First-principles data

- tetragonal PtCu$_6$ in I4/mmm, neutral carbon interstitial defect, 35 atoms per supercell: hybrid DFT (HSE06) mean density of states in a window of roughly ±0.4 eV centred on E$_F$ 0.229 states/eV per atom
- Ba3Cu2O4F2 in I4/mmm: DFT (r2SCAN) vibrational free energy at 50 K 41 meV per atom, vibrational free energy at 100 K 38 meV per atom, vibrational free energy at 200 K 23 meV per atom, vibrational free energy at 600 K -119 meV per atom, vibrational free energy at 1000 K -333 meV per atom
- cubic Be$_3$CoSe$_4$ in P-43m: DFT (r2SCAN) E$_f$ -0.75 eV/atom
- Ca2Au5Si3 in Cmc21: DFT (r2SCAN) 3d-projected local density of states at the Fermi level per eV per calcium atom 0.30, 5d-projected local density of states at the Fermi level per eV per gold atom 0.10, 3p-projected local density of states at the Fermi level per eV per silicon atom 0.47
- BaBiBO4 in P21/m: r2SCAN shifted to the HSE06 gap n(0) 2.00, optical permittivity ε$_{opt}$ 4.01, index of refraction n for 589 nm light 2.05, optical anisotropy Δn in the long-wavelength limit 0.041, birefringence at 589 nm 0.048, Abbe value 27
- rhombohedral NaGe$_3$SbTe$_5$ in R3m: r2SCAN+rVV10 shifted to the HSE06 gap n(0) 5.30, optical permittivity ε$_{opt}$ 28.1, index of refraction n for 589 nm light 6.43, optical anisotropy Δn in the long-wavelength limit 0.641, birefringence at 589 nm 2.732, optical absorption edge at 1 μm⁻¹ (direct transitions only) 1.22 eV
- orthorhombic C$_7$H$_{10}$S$_2$ in Fdd2: r2SCAN+rVV10 shifted to the HSE06 gap optical absorption edge at 1 μm⁻¹ (direct transitions only) 5.46 eV, calculated offset of the absorption onset above the band gap 0.71 eV, optical absorption edge at 10 μm⁻¹ (direct transitions only) 6.89 eV, direct contribution to the absorption coefficient at 589 nm 0.00 per μm, theoretical maximum power conversion efficiency of a 0.5 μm thick solar cell from direct absorption 0.0 %
- tetragonal ZrNbSb in I4/mmm, (100) plane strained biaxially by +2%: DFT (PBEsol) minimum optical phonon frequency ω$_{min}$ at the Γ point (imaginary modes negative) 82.09 cm-1